Computed values

When wurtzite InP is calculated with vdW-DF-cx, the unit cell volume (4 atoms) is 104.8 Å³ and the volume per atom is 26.20 Å³.

When rhombohedral beryllium zirconium oxide BeZrO3 in R-3c is calculated with HSE06, the unit cell volume (hexagonal axes, Z = 6) is 317.1 Å³.

We ran PBEsol on CaLaPt2As2 in P-3m1 and found that its unit cell volume is 128.2 Å³ and its number of formula units Z is 1.

When tetragonal hafnium telluride Hf3Te2 in I4/mmm is calculated with r²SCAN+rVV10, the unit cell volume (Z = 2) is 247.6 Å³ and the volume per atom is 24.76 Å³.

When tetragonal intermetallic Sc3Ni2Zn in P4/mmm is calculated with HSE06, the unit cell volume is 100.1 Å³ and the number of formula units Z is 1.

When monoclinic SnPbGe7Si in Cm is calculated with MACE-MPA-0 (machine-learned potential), the unit cell volume is 511.5 Å³, the number of formula units Z is 2 and the volume per atom is 25.57 Å³.

When Sm4IrTl in F-43m is calculated with r²SCAN, the unit cell volume is 2694 Å³ and the number of atoms in the cell is 96.

When ZrTa4C5 in I4/m is calculated with r²SCAN, the unit cell volume (Z = 2) is 228.6 Å³ and the volume per atom is 11.43 Å³.

When orthorhombic CsAsO3 in Pbcm is calculated with r²SCAN, the unit cell volume is 385.6 Å³ and the number of atoms in the cell is 20.

When orthorhombic intermetallic Y3ScAg6 in Amm2 is calculated with PBEsol, the unit cell volume is 416.8 Å³ and the number of formula units Z is 2.

We ran PBEsol on CuAu-I-type PtMn and found that its unit cell volume (2 atoms) is 27.79 Å³.

We ran MACE-MPA-0 (machine-learned potential) on rhombohedral tantalum niobium germanide Ta3Nb3Ge2 in R32 and found that its unit cell volume (hexagonal axes) is 405.1 Å³ and its number of atoms in the cell is 24.

We ran r²SCAN on tetragonal intermetallic Fe2Co in I4/mmm and found that its unit cell volume is 68.94 Å³ and its number of formula units Z is 2.

When cubic intermetallic NaHg3 in Pm-3m is calculated with PET-MAD-S 1.6 (machine-learned potential), the unit cell volume (4 atoms) is 99.05 Å³ and the volume per atom is 24.76 Å³.

We ran AM05 on Gd3Ga5O12 in Ia-3d and found that its unit cell volume is 1893 Å³, its number of formula units Z is 8 and its volume per atom is 11.83 Å³.

We ran PBEsol on rhombohedral indium aluminum gallium oxide In2AlGaO6 in R3 and found that its unit cell volume (hexagonal axes) is 340.5 Å³ and its number of atoms in the cell is 30.

We ran r²SCAN on rhombohedral terbium zirconium nitride Tb4Zr2N5 in R-3m and found that its unit cell volume (hexagonal axes) is 504.6 Å³ and its number of atoms in the cell is 33.

When orthorhombic zirconium titanium oxide ZrTi3O8 in C222 is calculated with PBEsol, the unit cell volume is 289.5 Å³ and the number of formula units Z is 2.

We ran LDA on trigonal thallium magnesium scandium chloride TlMgScCl6 in P312 and found that its unit cell volume is 233.8 Å³ and its number of formula units Z is 1.

When trigonal molybdenum rhenium sulfide MoReS4 in P-3m1 is calculated with PBE+D3(BJ), the unit cell volume (12 atoms) is 204.3 Å³.

We ran HSE06 on orthorhombic InGa4P4Sb in Imm2 and found that its unit cell volume is 456.8 Å³ and its number of atoms in the cell is 20.

We ran r²SCAN on monoclinic platinum silicide Pt3Si4 in C2/m and found that its unit cell volume (14 atoms) is 223.7 Å³ and its volume per atom is 15.98 Å³.

We ran SevenNet-l3i5 (machine-learned potential) on orthorhombic LaSeO in Cmce and found that its unit cell volume is 505.6 Å³ and its number of atoms in the cell is 24.

We ran MACE-MPA-0 (machine-learned potential) on orthorhombic manganese cobalt arsenide MnCoAs in Pmm2 and found that its unit cell volume (6 atoms) is 78.75 Å³ and its volume per atom is 13.12 Å³.